Calculated properties

r2SCAN gives Pt6Zn3Ga (space group P21/m) an ωp of 4.06 eV, a √⟨v_F²⟩ of 5.12 ×10⁵ m/s, a λ × ρ0 of 16.7 ×10⁻¹⁶ Ω m², a smallest intraband plasma frequency of 3.15 eV, a largest intraband plasma frequency of 4.64 eV and a resistivity–mean free path product along the best axis of 13.1 ×10⁻¹⁶ Ω m².

r2SCAN gives NbVAl2 (space group P4/mmm) an ωp of 3.98 eV, a √⟨v_F²⟩ of 5.22 ×10⁵ m/s, a λ × ρ0 of 17.5 ×10⁻¹⁶ Ω m², a smallest intraband plasma frequency of 2.80 eV, a largest intraband plasma frequency of 5.64 eV and a resistivity–mean free path product along the best axis of 9.09 ×10⁻¹⁶ Ω m².

r2SCAN gives Ca2Mg3Ag4 (space group Cmce) an ωp of 4.74 eV, a √⟨v_F²⟩ of 6.57 ×10⁵ m/s, a λ × ρ0 of 15.5 ×10⁻¹⁶ Ω m², a smallest intraband plasma frequency of 4.34 eV, a largest intraband plasma frequency of 5.08 eV and a resistivity–mean free path product along the best axis of 14.2 ×10⁻¹⁶ Ω m².

r2SCAN gives TaPd6Ag (space group P4/mmm) an ωp of 4.57 eV, a √⟨v_F²⟩ of 4.62 ×10⁵ m/s, a λ × ρ0 of 12.7 ×10⁻¹⁶ Ω m², a smallest intraband plasma frequency of 3.53 eV, a largest intraband plasma frequency of 5.01 eV and a resistivity–mean free path product along the best axis of 11.3 ×10⁻¹⁶ Ω m².

r2SCAN gives Ca3RuC4 (space group C2/m) an ωp of 0.59 eV, a √⟨v_F²⟩ of 2.19 ×10⁵ m/s, a λ × ρ0 of 323 ×10⁻¹⁶ Ω m², a smallest intraband plasma frequency of 0.58 eV, a largest intraband plasma frequency of 0.60 eV and a resistivity–mean free path product along the best axis of 301 ×10⁻¹⁶ Ω m².

r2SCAN gives Ra5HO4 (space group C2/m) an ωp of 2.51 eV, a √⟨v_F²⟩ of 4.70 ×10⁵ m/s, a λ × ρ0 of 37.8 ×10⁻¹⁶ Ω m², a smallest intraband plasma frequency of 2.23 eV, a largest intraband plasma frequency of 2.78 eV and a resistivity–mean free path product along the best axis of 31.5 ×10⁻¹⁶ Ω m².

r2SCAN gives Co2AuSn4 (space group R-3m) an ωp of 4.95 eV, a √⟨v_F²⟩ of 6.22 ×10⁵ m/s, a λ × ρ0 of 12.6 ×10⁻¹⁶ Ω m², a smallest intraband plasma frequency of 3.14 eV, a largest intraband plasma frequency of 5.65 eV and a resistivity–mean free path product along the best axis of 9.72 ×10⁻¹⁶ Ω m².

r2SCAN gives BaMg2Si2 (space group P4/nmm) an ωp of 3.15 eV, a √⟨v_F²⟩ of 7.56 ×10⁵ m/s, a λ × ρ0 of 42.8 ×10⁻¹⁶ Ω m², a smallest intraband plasma frequency of 0.71 eV, a largest intraband plasma frequency of 3.83 eV and a resistivity–mean free path product along the best axis of 29.4 ×10⁻¹⁶ Ω m².

r2SCAN gives Nb3Fe8Sn (space group P3m1) an ωp of 2.11 eV, a √⟨v_F²⟩ of 1.67 ×10⁵ m/s, a λ × ρ0 of 19.9 ×10⁻¹⁶ Ω m², a smallest intraband plasma frequency of 2.10 eV, a largest intraband plasma frequency of 2.13 eV and a resistivity–mean free path product along the best axis of 19.9 ×10⁻¹⁶ Ω m².

r2SCAN predicts that ScPd9Te2 (space group P4/mmm) has an ωp of 3.18 eV, a √⟨v_F²⟩ of 3.05 ×10⁵ m/s, a λ × ρ0 of 16.3 ×10⁻¹⁶ Ω m², a smallest intraband plasma frequency of 2.05 eV, a largest intraband plasma frequency of 3.61 eV and a resistivity–mean free path product along the best axis of 13.0 ×10⁻¹⁶ Ω m².

r2SCAN gives MgRuZn4 (space group Immm) an ωp of 4.23 eV, a √⟨v_F²⟩ of 5.40 ×10⁵ m/s, a λ × ρ0 of 15.5 ×10⁻¹⁶ Ω m², a smallest intraband plasma frequency of 3.02 eV, a largest intraband plasma frequency of 4.89 eV and a resistivity–mean free path product along the best axis of 11.9 ×10⁻¹⁶ Ω m².

r2SCAN gives Ag2Au2Zn (space group C2/c) an ωp of 7.33 eV, a √⟨v_F²⟩ of 11.5 ×10⁵ m/s, a λ × ρ0 of 10.9 ×10⁻¹⁶ Ω m², a smallest intraband plasma frequency of 7.08 eV, a largest intraband plasma frequency of 7.56 eV and a resistivity–mean free path product along the best axis of 10.5 ×10⁻¹⁶ Ω m².

r2SCAN gives ordered LiMg0.5Hg1.5 (space group P4/mmm) an ωp of 7.97 eV, a √⟨v_F²⟩ of 12.5 ×10⁵ m/s, a λ × ρ0 of 10.0 ×10⁻¹⁶ Ω m², a smallest intraband plasma frequency of 7.59 eV, a largest intraband plasma frequency of 8.15 eV and a resistivity–mean free path product along the best axis of 9.59 ×10⁻¹⁶ Ω m².

r2SCAN predicts that Sr2PdPtSn4 (space group Amm2) has an ωp of 4.27 eV, a √⟨v_F²⟩ of 7.37 ×10⁵ m/s, a λ × ρ0 of 20.8 ×10⁻¹⁶ Ω m², a smallest intraband plasma frequency of 4.03 eV, a largest intraband plasma frequency of 4.41 eV and a resistivity–mean free path product along the best axis of 18.2 ×10⁻¹⁶ Ω m².

r2SCAN predicts that CaSc2Ni3 (space group P4/mmm) has an ωp of 5.47 eV, a √⟨v_F²⟩ of 5.58 ×10⁵ m/s, a λ × ρ0 of 9.68 ×10⁻¹⁶ Ω m², a smallest intraband plasma frequency of 5.03 eV, a largest intraband plasma frequency of 5.68 eV and a resistivity–mean free path product along the best axis of 9.17 ×10⁻¹⁶ Ω m².

r2SCAN predicts that Sc3Mg3Pd2Pt (space group P-62m) has an ωp of 3.33 eV, a √⟨v_F²⟩ of 3.43 ×10⁵ m/s, a λ × ρ0 of 16.7 ×10⁻¹⁶ Ω m², a smallest intraband plasma frequency of 2.57 eV, a largest intraband plasma frequency of 4.48 eV and a resistivity–mean free path product along the best axis of 8.96 ×10⁻¹⁶ Ω m².

r2SCAN gives Mg5Zn2 (space group C2/c) an ωp of 5.07 eV, a √⟨v_F²⟩ of 7.59 ×10⁵ m/s, a λ × ρ0 of 15.8 ×10⁻¹⁶ Ω m², a smallest intraband plasma frequency of 4.81 eV, a largest intraband plasma frequency of 5.38 eV and a resistivity–mean free path product along the best axis of 14.4 ×10⁻¹⁶ Ω m².

r2SCAN gives Dy2AlGe2 (space group P4/mbm) an ωp of 3.21 eV, a √⟨v_F²⟩ of 4.94 ×10⁵ m/s, a λ × ρ0 of 25.4 ×10⁻¹⁶ Ω m², a smallest intraband plasma frequency of 2.89 eV, a largest intraband plasma frequency of 3.76 eV and a resistivity–mean free path product along the best axis of 18.5 ×10⁻¹⁶ Ω m².

r2SCAN gives Sc3Pt4Zn (space group P4/mmm) an ωp of 5.60 eV, a √⟨v_F²⟩ of 7.25 ×10⁵ m/s, a λ × ρ0 of 11.7 ×10⁻¹⁶ Ω m², a smallest intraband plasma frequency of 2.74 eV, a largest intraband plasma frequency of 6.58 eV and a resistivity–mean free path product along the best axis of 8.51 ×10⁻¹⁶ Ω m².

r2SCAN gives CaScSn6 (space group P4/mmm) an ωp of 5.62 eV, a √⟨v_F²⟩ of 8.63 ×10⁵ m/s, a λ × ρ0 of 14.3 ×10⁻¹⁶ Ω m², a smallest intraband plasma frequency of 5.44 eV, a largest intraband plasma frequency of 5.70 eV and a resistivity–mean free path product along the best axis of 14.0 ×10⁻¹⁶ Ω m².

r2SCAN gives LaMgAl (space group P63mc) an ωp of 1.54 eV, a √⟨v_F²⟩ of 3.94 ×10⁵ m/s, a λ × ρ0 of 86.1 ×10⁻¹⁶ Ω m², a smallest intraband plasma frequency of 0.95 eV, a largest intraband plasma frequency of 1.76 eV and a resistivity–mean free path product along the best axis of 68.2 ×10⁻¹⁶ Ω m².

r2SCAN predicts that Rh4CuZn3 (space group I4/mmm) has an ωp of 5.37 eV, a √⟨v_F²⟩ of 3.91 ×10⁵ m/s, a λ × ρ0 of 8.09 ×10⁻¹⁶ Ω m², a smallest intraband plasma frequency of 5.04 eV, a largest intraband plasma frequency of 5.52 eV and a resistivity–mean free path product along the best axis of 7.27 ×10⁻¹⁶ Ω m².

r2SCAN gives EuPdGa3 (space group Cmcm) an ωp of 3.11 eV, a √⟨v_F²⟩ of 4.28 ×10⁵ m/s, a λ × ρ0 of 23.2 ×10⁻¹⁶ Ω m², a smallest intraband plasma frequency of 2.95 eV, a largest intraband plasma frequency of 3.28 eV and a resistivity–mean free path product along the best axis of 22.3 ×10⁻¹⁶ Ω m².

r2SCAN predicts that Sc6RhCu5 (space group Cmmm) has an ωp of 4.50 eV, a √⟨v_F²⟩ of 4.39 ×10⁵ m/s, a λ × ρ0 of 11.3 ×10⁻¹⁶ Ω m², a smallest intraband plasma frequency of 4.20 eV, a largest intraband plasma frequency of 4.91 eV and a resistivity–mean free path product along the best axis of 9.78 ×10⁻¹⁶ Ω m².

r2SCAN gives BaMg9Pt2 (space group I41/amd) an ωp of 3.05 eV, a √⟨v_F²⟩ of 3.51 ×10⁵ m/s, a λ × ρ0 of 20.8 ×10⁻¹⁶ Ω m², a smallest intraband plasma frequency of 2.87 eV, a largest intraband plasma frequency of 3.14 eV and a resistivity–mean free path product along the best axis of 20.0 ×10⁻¹⁶ Ω m².

r2SCAN gives Zr6ZnO (space group P-1) an ωp of 2.35 eV, a √⟨v_F²⟩ of 2.63 ×10⁵ m/s, a λ × ρ0 of 25.1 ×10⁻¹⁶ Ω m², a smallest intraband plasma frequency of 2.02 eV, a largest intraband plasma frequency of 2.55 eV and a resistivity–mean free path product along the best axis of 21.4 ×10⁻¹⁶ Ω m².

r2SCAN gives Y2ScGe2 (space group Immm) an ωp of 2.18 eV, a √⟨v_F²⟩ of 3.19 ×10⁵ m/s, a λ × ρ0 of 39.9 ×10⁻¹⁶ Ω m², a smallest intraband plasma frequency of 1.16 eV, a largest intraband plasma frequency of 3.24 eV and a resistivity–mean free path product along the best axis of 22.2 ×10⁻¹⁶ Ω m².

r2SCAN predicts that ordered Mg0.75Zn0.25Ag (space group I4/mmm) has an ωp of 8.22 eV, a √⟨v_F²⟩ of 13.2 ×10⁵ m/s, a λ × ρ0 of 9.78 ×10⁻¹⁶ Ω m², a smallest intraband plasma frequency of 8.03 eV, a largest intraband plasma frequency of 8.32 eV and a resistivity–mean free path product along the best axis of 9.53 ×10⁻¹⁶ Ω m².

r2SCAN predicts that Ba2PdAu4Ge3 (space group P-4m2) has an ωp of 3.84 eV, a √⟨v_F²⟩ of 5.17 ×10⁵ m/s, a λ × ρ0 of 18.5 ×10⁻¹⁶ Ω m², a smallest intraband plasma frequency of 2.00 eV, a largest intraband plasma frequency of 4.49 eV and a resistivity–mean free path product along the best axis of 14.0 ×10⁻¹⁶ Ω m².

r2SCAN gives Y6C2Se2S (space group C2/m) an ωp of 2.93 eV, a √⟨v_F²⟩ of 4.92 ×10⁵ m/s, a λ × ρ0 of 29.2 ×10⁻¹⁶ Ω m², a smallest intraband plasma frequency of 2.21 eV, a largest intraband plasma frequency of 3.39 eV and a resistivity–mean free path product along the best axis of 22.2 ×10⁻¹⁶ Ω m².

r2SCAN gives Sr2ZrIrO6 (space group P21/c) an ωp of 1.91 eV, a √⟨v_F²⟩ of 2.28 ×10⁵ m/s, a λ × ρ0 of 32.6 ×10⁻¹⁶ Ω m², a smallest intraband plasma frequency of 1.86 eV, a largest intraband plasma frequency of 1.98 eV and a resistivity–mean free path product along the best axis of 30.5 ×10⁻¹⁶ Ω m².

r2SCAN gives Y3Mg3RhCuGa (space group P-6) an ωp of 3.45 eV, a √⟨v_F²⟩ of 3.65 ×10⁵ m/s, a λ × ρ0 of 17.1 ×10⁻¹⁶ Ω m², a smallest intraband plasma frequency of 2.75 eV, a largest intraband plasma frequency of 4.54 eV and a resistivity–mean free path product along the best axis of 9.85 ×10⁻¹⁶ Ω m².